{"formula": "ScZr3Ti2", "sg": "No. 189", "xc": "r²SCAN", "K0 [GPa]": 85}
{"formula": "CoRuAl2", "sg": "No. 225", "xc": "r²SCAN", "mean atoms-in-molecules (AIM) basin volume for Co [Å3]": 15.6, "mean atoms-in-molecules (AIM) basin volume for Ru [Å3]": 23.9, "mean atoms-in-molecules (AIM) basin volume for Al [Å3]": 5.0}